First-principles data

At the r2SCAN+U+rVV10 level, K₅V₃Cl₁₂ in No. 189 shows an atomic volume of 25.4 Å³/atom. According to HSE, Pt₃Cu in No. 139 (remark: without LO-TO splitting) has a highest-frequency Γ mode without LO–TO splitting of 204 cm-1. At the GGA-PBEsol level, ordered In₀.₇₅Ga₀.₂₅P₀.₂₅As₀.₇₅ in No. 160 shows a minimum optical phonon frequency ω_min at the Γ point (imaginary modes negative) of 36.04 cm-1. At the r²SCAN level, Fe₂Al₃ in No. 164 (remark: not the ground state) shows a density of states N(E) averaged over approximately EF ± 0.2 eV of 0.412 states/eV per atom, a spin polarisation near the Fermi level of -43.28 % and a largest local magnetic moment (spin contribution) of 2.337 Bohr magnetons. At the r²SCAN level, substitutional Al on the Fe site (AlFe) in FePt₂Ni in No. 99 (site fraction 1/8) (remark: doubtful: the cells may differ in a second way, such as a distortion that only some of them made, so their differences needn't come from the stated change) shows a unit-cell parameter a of 2.761 Å, a cell parameter along the c axis of 7.073 Å and a mean distance between the dopant and its 12 nearest neighbours of 2.599 Å. According to HSE, PuIn₂ in No. 227 (remark: doubtful) has a minimum optical phonon frequency ω_min at the Γ point (imaginary modes negative) of 13.61 cm-1. According to r²SCAN, Ta₃AsP₆O₂₄ in No. 146 has a static relative permittivity of 17.8. At the r2SCAN+D3(BJ) level, Ni₂CuSe₆ in No. 12 shows an atomic volume of 18.2 Å³/atom. According to HSE06 + spin-orbit coupling, PbCl2-type ThS₂ has a S (undoped, 900 K) of -132 uV/K. According to r²SCAN, Mg₄Ir₇Sb₆ in No. 229 (remark: metallic, and in good metals electrons carry most of the heat) has a Pugh ratio (K/G) of 2.06, a longitudinal elastic wave velocity (vl) of 4.65 km/s, a transverse wave speed cT of 2.52 km/s, a mean acoustic wave velocity of 2.81 km/s, a Debye temperature θD of 318 K and a glass limit of κ_lat of 0.78 W/mK. According to r2SCAN+rVV10, C₁₉H₁₇NO₂ in No. 2 has a formation energy from the elements of -0.09 eV per atom. According to r²SCAN, Sr₃RhO₆ in No. 148 has a C15 of 5.7 GPa. According to HSE06+BSE, delafossite AgAlO₂ in No. 166 (under biaxial strain of +1.6% in the (0001) plane) has an Eb^exc of the direct-exciton ground state of 0.440 eV, a first bright exciton energy EX of 3.903 eV and a refractive index at 589 nm including excitonic effects of 2.465. According to r²SCAN, Pd₁₂AuIn₃ in No. 123 has an interband ε2 at 3 eV of 10 and an interband ε2 at 5 eV of 5.6. At the GGA-PBEsol level, wolframite-type MgWO₄ (uniaxial strain ε = -1% along [010]) shows a conduction-band effective mass of 2.39 m_0. According to RPA+ on HSE06's orbitals, interstitial Sb (Sbᵢ) diffusion in diamond-cubic C (1+ charge state, unpaired electrons: 2) (remark: The final single points moved r2SCAN's barrier by +0.16 eV, so it depends on the k-points, or on which electronic state a run finds; If the spin changes on the way, to 0 unpaired electrons, the barrier in r2SCAN could be as low as 5.20 eV; If the spin changes on the way, to 0 unpaired electrons, the barrier in HSE06 could be as low as 5.27 eV; In earlier runs, with structures that HSE06 relaxed itself, its barrier was 6.43 eV, so r2SCAN's may not suit this or the later methods; HSE06's own value at that k-point differs by 0.68 eV from that with the cell's usual sampling, so the defect's levels disperse or its state differs; The program warned of gap_may_close and lost_moment) has a migration barrier in all three dimensions of 6.68 eV.